r2SCAN+rVV10 with HSE06 band edges gives rhombohedral AgScO₂(011̄2) on top of tetragonal Rb₂CaH₄(001) a valence band offset Ev(AgScO₂) − Ev(Rb₂CaH₄) of -0.08 eV and a conduction band offset Ec(AgScO₂) − Ec(Rb₂CaH₄) of -0.99 eV.
r2SCAN+rVV10 with HSE06 band edges gives orthorhombic BaI₂(101) on top of monoclinic Nb₂O₅(100) a valence band offset Ev(BaI₂) − Ev(Nb₂O₅) of 2.63 eV and a conduction band offset Ec(BaI₂) − Ec(Nb₂O₅) of 2.42 eV.
r2SCAN+rVV10 with HSE06 band edges predicts that Fm-3m AgBr(110) on F-43m ZnSe(110), fit 2 has a valence band offset Ev(AgBr) − Ev(ZnSe) of -0.314 eV and a conduction band offset Ec(AgBr) − Ec(ZnSe) of -0.711 eV.
r2SCAN+rVV10 with HSE06 band edges predicts that β-NaN₃(112̄0) on top of rhombohedral BaSnF₆(112̄0) has a valence band offset Ev(NaN₃) − Ev(BaSnF₆) of 4.88 eV and a conduction band offset Ec(NaN₃) − Ec(BaSnF₆) of 2.36 eV.
r2SCAN+rVV10 with HSE06 band edges gives hexagonal MoTe₂(0001) on top of cubic GeTe(100) a valence band offset Ev(MoTe₂) − Ev(GeTe) of -0.76 eV and a conduction band offset Ec(MoTe₂) − Ec(GeTe) of 0.17 eV.
r2SCAN+rVV10 with HSE06 band edges gives rhombohedral NaHoS₂(101̄4) on top of cubic ZnAl₂O₄(100) (remark: 4f levels left out) a valence band offset Ev(NaHoS₂) − Ev(ZnAl₂O₄) of 1.44 eV and a conduction band offset Ec(NaHoS₂) − Ec(ZnAl₂O₄) of -1.49 eV.
r2SCAN+rVV10 with HSE06 band edges predicts that Fm-3m BaS(100) on P42/mnm GeO2(100) has a valence band offset Ev(BaS) − Ev(GeO₂) of 3.64 eV and a conduction band offset Ec(BaS) − Ec(GeO₂) of 2.96 eV.
r2SCAN+rVV10 with HSE06 band edges gives columbite MgNb₂O₆(010) on top of orthorhombic GdAlO₃(100) (remark: 4f levels left out) a valence band offset Ev(MgNb₂O₆) − Ev(GdAlO₃) of -1.15 eV and a conduction band offset Ec(MgNb₂O₆) − Ec(GdAlO₃) of -2.80 eV.
r2SCAN+rVV10 with HSE06 band edges predicts that cubic Cu₃TaS₄(110) on top of β-K₂SO₄(001) has a valence band offset Ev(Cu₃TaS₄) − Ev(K₂SO₄) of 2.34 eV and a conduction band offset Ec(Cu₃TaS₄) − Ec(K₂SO₄) of -2.39 eV.
r2SCAN+rVV10 with HSE06 band edges predicts that cubic GeTe(100) on top of orthorhombic Zn₂SnO₄(001) [spinel (100)] has a valence band offset Ev(GeTe) − Ev(Zn₂SnO₄) of 2.70 eV and a conduction band offset Ec(GeTe) − Ec(Zn₂SnO₄) of 0.16 eV.
r2SCAN+rVV10 with HSE06 band edges predicts that tetragonal SnO(001) on top of orthorhombic K₂PtS₂(011) has a valence band offset Ev(SnO) − Ev(K₂PtS₂) of 0.104 eV and a conduction band offset Ec(SnO) − Ec(K₂PtS₂) of -2.06 eV.
r2SCAN+rVV10 with HSE06 band edges predicts that tetragonal HgCdTe₂(100) [zincblende (110)] on top of orthorhombic LaGaO₃(100) has a valence band offset Ev(HgCdTe₂) − Ev(LaGaO₃) of 2.68 eV and a conduction band offset Ec(HgCdTe₂) − Ec(LaGaO₃) of -2.39 eV.
r2SCAN+rVV10 with HSE06 band edges gives Fm-3m RbI(110) on I-42d CuInSe2(101) a valence band offset Ev(RbI) − Ev(CuInSe₂) of -1.82 eV and a conduction band offset Ec(RbI) − Ec(CuInSe₂) of 2.05 eV.
r2SCAN+rVV10 with HSE06 band edges predicts that rock-salt KH(110) on top of orthorhombic CsPbBr₃(010) has a valence band offset Ev(KH) − Ev(CsPbBr₃) of -1.10 eV and a conduction band offset Ec(KH) − Ec(CsPbBr₃) of 1.74 eV.
r2SCAN+rVV10 with HSE06 band edges predicts that P21/m Bi2In4S9(001) on Fddd Sc2Se3(001) has a valence band offset Ev(Bi₂In₄S₉) − Ev(Sc₂Se₃) of -0.73 eV.
r2SCAN+rVV10 with HSE06 band edges gives Pna21 CdP2(010) on P21/c TaON(100), fit 2 a valence band offset Ev(CdP₂) − Ev(TaON) of 2.51 eV and a conduction band offset Ec(CdP₂) − Ec(TaON) of 1.55 eV.
r2SCAN+rVV10 with HSE06 band edges gives InSe(0001) (P6₃/mmc) on top of tetragonal LiOH(001) a valence band offset Ev(InSe) − Ev(LiOH) of 0.61 eV and a conduction band offset Ec(InSe) − Ec(LiOH) of -4.46 eV.
r2SCAN+rVV10 with HSE06 band edges predicts that rhombohedral RbLaS₂(101̄4) on top of cubic Ge(100) has a valence band offset Ev(RbLaS₂) − Ev(Ge) of -2.56 eV and a conduction band offset Ec(RbLaS₂) − Ec(Ge) of 0.202 eV.
r2SCAN+rVV10 with HSE06 band edges predicts that PbFCl-type LaSF(001) on top of palmierite-type Ba₃V₂O₈(0001) has a valence band offset Ev(LaSF) − Ev(Ba₃V₂O₈) of -0.70 eV and a conduction band offset Ec(LaSF) − Ec(Ba₃V₂O₈) of -3.69 eV.
r2SCAN+rVV10 with HSE06 band edges predicts that hexagonal MoTe₂(0001) on top of orthorhombic OsP₂(010) has a valence band offset Ev(MoTe₂) − Ev(OsP₂) of 0.67 eV and a conduction band offset Ec(MoTe₂) − Ec(OsP₂) of 0.50 eV.
r2SCAN+rVV10 with HSE06 band edges gives P-3m1 SnSe2(0001) on P21/c LaVO4(010) a valence band offset Ev(SnSe₂) − Ev(LaVO₄) of 1.73 eV and a conduction band offset Ec(SnSe₂) − Ec(LaVO₄) of -2.12 eV.
r2SCAN+rVV10 with HSE06 band edges predicts that trigonal SrMg₂Bi₂(101̄1) on top of orthorhombic CaBr₂(100), coincidence cell 3 has a valence band offset Ev(SrMg₂Bi₂) − Ev(CaBr₂) of 4.44 eV and a conduction band offset Ec(SrMg₂Bi₂) − Ec(CaBr₂) of -0.884 eV.
r2SCAN+rVV10 with HSE06 band edges predicts that zircon-type HfSiO₄(110) on top of monoclinic Ga₂O₃(100) has a valence band offset Ev(HfSiO₄) − Ev(Ga₂O₃) of -1.54 eV and a conduction band offset Ec(HfSiO₄) − Ec(Ga₂O₃) of 1.58 eV. When the interface of Ga2O3 with HfSiO4 is measured, the valence band offset is 0.02 eV (Ga2O3's edge is the higher, XPS). When the interface of HfSiO4 with Ga2O3 is measured, the conduction band offset is 2.38 eV (HfSiO4's edge is the higher, single crystal, HfSiO4 by ALD, XPS Kraut method).
r2SCAN+rVV10 with HSE06 band edges gives P42/mnm TiO2(100) on R3c LiTaO3(11-20) a valence band offset Ev(TiO₂) − Ev(LiTaO₃) of 1.02 eV and a conduction band offset Ec(TiO₂) − Ec(LiTaO₃) of -0.85 eV.